First-principles data

Within r2SCAN+rVV10, Rh2S3 in Pbcn is found to have a total magnetic moment of 0.00 μB/formula unit.

Within r2SCAN+U+rVV10, TcVBr₆ in P3̄1m is found to have a net moment of 0.00 μB/formula unit.

LiCrPBr in P3m1 was studied in GGA-PBEsol (remark: another spin order may be lower), where its total spin moment equals 3.0 μB/formula unit.

LiCaFe4As4 in P4/mmm was studied in r2SCAN meta-GGA, where its total spin moment per formula unit equals 0.00 μB.

SnAlGaMgO₆ in Pna2₁ was studied in r2SCAN meta-GGA, where its magnetic moment equals 0.00 μB per formula unit.

Within DFT-LDA, Zr2CoAs2 in P63/mmc is found to have a magnetic moment of 0.40 μB/formula unit.

Within PBEsol+SOC, ReCaF₆ in R3̄ (remark: other calculations of this phase find no net moment) is found to have a magnetic moment per formula unit of 2.88 μB.

Fe₃MnSiTe₂Cl₂ in P3m1 was studied in r2SCAN meta-GGA (remark: the magnetic order is undecided), where its total spin moment equals 1.79 μB/formula unit.

Within r2SCAN meta-GGA, GaIr₃Sr₂ in P6₃/mmc is found to have a total spin moment of 0.00 μB/formula unit.

RbBr₅ in P4bm was studied in r2SCAN+rVV10, where its net magnetic moment equals 0.00 μB/formula unit.

SnAgPm₃S₇ in P6₃ was studied in r2SCAN meta-GGA (remark: 4f moments left out), where its net magnetic moment equals 0.00 μB per formula unit.

Within r2SCAN+rVV10, SnCdAs₂ in P3m1 is found to have a magnetic moment of 0.00 μB/formula unit.

Within r2SCAN meta-GGA, Be₂NaKF₆ in P2₁ is found to have a magnetic moment of 0.00 μB/formula unit.

MgVO3 in Cmcm was studied in SOGGA (remark: other calculations of this phase find no net moment), where its net moment equals 1.0 μB per formula unit.

CoGaSn2Sb3 in Cm was studied in r2SCAN+rVV10, where its total magnetic moment per formula unit equals 0.00 μB.

La2MgGe2 in P4/mbm was studied in r2SCAN meta-GGA, where its total magnetic moment per formula unit equals 0.00 μB.